Simulation summary

| crystal | space group | functional | result |
|---|---|---|---|
| Fe-Co-Ni compound Fe2CoNi9 | P4/mmm | DFT (r2SCAN) | d_NN(Co–Ni) 2.47 Å; d_NN(Fe–Ni) 2.47 Å; closest Ni–Ni contact distance 2.47 Å |
| MnSb2O6 | P-31m | r2SCAN+U | d_NN(Sb–O) 1.99 Å; d_NN(Mn–O) 2.25 Å |
| Y-Co-Pd compound Y4CoPd | C2/c | DFT (r2SCAN) | d_NN(Y–Co) 2.81 Å; d_NN(Y–Pd) 2.91 Å |
| Sc-Mg-Ag compound Sc5MgAg4 | P4/mmm | DFT (r2SCAN) | d_NN(Sc–Ag) 2.93 Å; d_NN(Sc–Mg) 3.12 Å |
| Mg3In12Bi | P4/mmm | DFT (r2SCAN) | d_NN(In–Bi) 3.22 Å; closest In–In contact distance 3.22 Å; d_NN(Mg–In) 3.22 Å |
| Cs3Ge2I4Br3 | Immm | r2SCAN+rVV10 | d_NN(Ge–Br) 2.77 Å; d_NN(Ge–I) 2.92 Å; d_NN(Cs–I) 3.81 Å |
| Ba-Au compound BaAu2 | I4_1/amd | DFT (r2SCAN) | closest Au–Au contact distance 2.73 Å; d_NN(Ba–Au) 3.46 Å |
| KMg2MoF8 | C2/m | r2SCAN+U | d_NN(Mg–F) 1.93 Å; d_NN(Mo–F) 2.05 Å; d_NN(K–F) 2.56 Å |
| CaScIO6 | P-31c | DFT (r2SCAN) | d_NN(I–O) 1.88 Å; d_NN(Sc–O) 2.11 Å; d_NN(Ca–O) 2.40 Å |
| Ca-La-Mg-Ir compound CaLa2MgIr | P4/mmm | DFT (r2SCAN) | d_NN(Mg–Ir) 2.68 Å; d_NN(La–Ir) 2.79 Å; d_NN(Ca–La) 3.87 Å |
| Rb3MgCl5 (rubidium magnesium chloride) | I4/mcm | r2SCAN+rVV10 | d_NN(Mg–Cl) 2.31 Å; d_NN(Rb–Cl) 3.21 Å |
| Ba2Cr3As2O2 | I4/mmm | DFT (r2SCAN) | d_NN(Cr–O) 2.04 Å; d_NN(Cr–As) 2.54 Å; d_NN(Ba–O) 2.75 Å |
| MgPd2Au5 | Pbam | DFT (r2SCAN) | d_NN(Mg–Au) 2.82 Å; d_NN(Pd–Au) 2.83 Å |
| CaLa2H8 (calcium lanthanum hydride) | Immm | DFT (r2SCAN) | d_NN(Ca–H) 2.26 Å; closest H–H contact distance 2.30 Å; d_NN(La–H) 2.39 Å |
| Y5Sb3 (yttrium antimonide) | P6_3/mcm | r2SCAN+rVV10 | d_NN(Y–Sb) 3.04 Å; closest Y–Y contact distance 3.15 Å |
| CuV2Te4 | Pm | DFT (r2SCAN) | d_NN(Cu–Te) 2.53 Å; d_NN(V–Te) 2.63 Å |